{"compound": "monoclinic MnRhO₃", "space_group": "C2, No. 5", "method": "r²SCAN+U", "unit-cell volume [Å³]": 418.8, "number of atoms in the cell": 40, "volume per atom [Å³]": 10.47}
{"compound": "tetragonal CaPd₂GeSi", "space_group": "P4/nmm, No. 129", "method": "MACE-MPA-0 (machine-learned potential)", "unit-cell volume [Å³]": 185.4, "number of atoms in the cell": 10}
{"compound": "SrBaTi2O6", "space_group": "Fm-3m", "method": "rigid-ion Morse (force field)", "unit-cell volume [Å³]": 498.5, "number of formula units Z": 4}
{"compound": "W2S3Se", "space_group": "P-6m2", "method": "GFN1-xTB (tight binding)", "unit-cell volume (12 atoms) [Å³]": 209.3}
{"compound": "hexagonal LiSrSb", "space_group": "P6̄m2, No. 187", "method": "LDA", "unit-cell volume [Å³]": 80.04, "number of atoms in the cell": 3, "volume per atom [Å³]": 26.68}
{"compound": "tetragonal CaWO₄", "space_group": "I4₁/a, No. 88", "method": "r²SCANh", "unit-cell volume [Å³]": 310.1, "number of formula units Z": 4, "volume per atom [Å³]": 12.92}
{"compound": "trigonal Ni₂Zn₂Ge", "space_group": "P3̄m1, No. 164", "method": "PBEsol", "unit-cell volume [Å³]": 66.57, "number of atoms in the cell": 5}
{"compound": "monoclinic Ti₄N₅", "space_group": "C2/m, No. 12", "method": "PBE", "unit-cell volume (Z = 2) [Å³]": 188.1}
{"compound": "L12 NbZn₃", "space_group": "Pm3̄m, No. 221", "method": "PBEsol", "unit-cell volume (Z = 1) [Å³]": 58.34}
{"compound": "tetragonal LiCu₃S", "space_group": "P4/nmm, No. 129", "method": "PBEsol", "unit-cell volume [Å³]": 125.4, "number of atoms in the cell": 10}
{"compound": "trigonal NiRh₂Ge₃", "space_group": "P3̄m1, No. 164", "method": "PET-OMat-S (machine-learned potential)", "unit-cell volume [Å³]": 85.53, "number of atoms in the cell": 6, "volume per atom [Å³]": 14.26}
{"compound": "cubic NbMnCoGa", "space_group": "F4̄3m, No. 216", "method": "MACE-MPA-0 (machine-learned potential)", "unit-cell volume (Z = 4) [Å³]": 215.8}
{"compound": "tetragonal V₃O₄", "space_group": "I4₁/amd, No. 141", "method": "r2SCAN", "unit-cell volume [Å³]": 299.9, "number of formula units Z": 4}
{"compound": "rhombohedral BiSbSTe₂", "space_group": "R3m, No. 160", "method": "PBE+D3(BJ)", "unit-cell volume (hexagonal axes, 15 atoms) [Å³]": 439.0}
{"compound": "orthorhombic Rh₃Te₂", "space_group": "Cmcm, No. 63", "method": "PBEsol", "unit-cell volume (Z = 4) [Å³]": 352.5}
{"compound": "tetragonal In₅P₃As₂", "space_group": "I4̄m2, No. 119", "method": "PET-MAD-S 1.6 (machine-learned potential)", "unit-cell volume [Å³]": 535.5, "number of formula units Z": 2}
{"compound": "monoclinic BaCaB₂O₅", "space_group": "P2₁/c, No. 14", "method": "r2SCAN", "unit-cell volume [Å³]": 990.0, "number of formula units Z": 8}
{"compound": "tetragonal SrLaMo", "space_group": "I4/mmm, No. 139", "method": "r2SCAN", "unit-cell volume [Å³]": 3069, "number of atoms in the cell": 84, "volume per atom [Å³]": 36.54}
{"compound": "Li7Ge2B3O12", "space_group": "P-4", "method": "B3LYP", "unit-cell volume [Å³]": 211.9, "number of formula units Z": 1}
{"compound": "2H-SnS2", "space_group": "P-3m1", "method": "PET-MAD-S 1.6+D3(BJ) (machine-learned potential)", "unit-cell volume [Å³]": 68.68, "number of atoms in the cell": 3}
{"compound": "tetragonal Pt₅AgSi", "space_group": "P4/mmm, No. 123", "method": "r²SCAN+SOC", "unit-cell volume [Å³]": 109.2, "number of atoms in the cell": 7}
{"compound": "triclinic CrV₅O₆", "space_group": "P1̄, No. 2", "method": "r²SCAN+U", "unit-cell volume [Å³]": 122.5, "number of formula units Z": 1, "volume per atom [Å³]": 10.21}
{"compound": "rhombohedral Al₄SnGeSb₄", "space_group": "R3m, No. 160", "method": "r²SCAN+rVV10", "unit-cell volume (hexagonal axes) [Å³]": 873.9, "number of formula units Z": 3, "volume per atom [Å³]": 29.13}
{"compound": "orthorhombic Y₂ZnRuO₆", "space_group": "Pbcm, No. 57", "method": "r2SCAN", "unit-cell volume (Z = 4) [Å³]": 489.6}
{"compound": "PbZrO3", "space_group": "Pm-3m", "method": "LDA", "remark": "doubtful", "unit-cell volume (Z = 1) [Å³]": 69.32, "volume per atom [Å³]": 13.86}
{"compound": "SrThCl6", "space_group": "R-3", "method": "PBEsol", "unit-cell volume (hexagonal axes) [Å³]": 770.8, "number of atoms in the cell": 24}
{"compound": "trigonal NdSn₄Sb₄", "space_group": "P3̄m1, No. 164", "method": "r²SCAN+rVV10", "unit-cell volume [Å³]": 273.1, "number of atoms in the cell": 9}
{"compound": "Ni2Ag3", "space_group": "C2/m", "method": "PET-OMat-S (machine-learned potential)", "unit-cell volume [Å³]": 148.7, "number of atoms in the cell": 10}
{"compound": "hexagonal MoWN₂", "space_group": "P6̄m2, No. 187", "method": "PBEsol", "unit-cell volume [Å³]": 39.99, "number of formula units Z": 1}
{"compound": "orthorhombic Co", "space_group": "Fmmm, No. 69", "method": "PBE", "remark": "not the ground state", "unit-cell volume [Å³]": 44.18, "number of atoms in the cell": 4}
{"compound": "monoclinic Dy(OH)₂Cl", "space_group": "P2₁/m, No. 11", "method": "r²SCAN+rVV10", "unit-cell volume [Å³]": 138.0, "number of formula units Z": 2, "volume per atom [Å³]": 11.50}
{"compound": "orthorhombic MgIrO₄", "space_group": "Pnc2, No. 30", "method": "r2SCAN", "unit-cell volume (12 atoms) [Å³]": 127.9}